Simulation summary

| crystal | symmetry | theory | result |
|---|---|---|---|
| YGe2TaO8 | I-4m2 | PET-OMat-S (machine-learned potential) | unit-cell volume (24 atoms) 292.5 Å³ |
| HfVO3 | Pna21 | r²SCAN+U | volume of the unit cell 226.0 Å³; number of formula units Z 4 |
| Cd2ZnTe3 | C2 | r²SCAN+rVV10 | volume of the conventional unit cell (Z = 4) 774.7 Å³; volume per atom 32.28 Å³ |
| As2OS2 | P1 | SevenNet-0+D3(BJ) (machine-learned potential) | volume of the unit cell (10 atoms) 197.5 Å³ |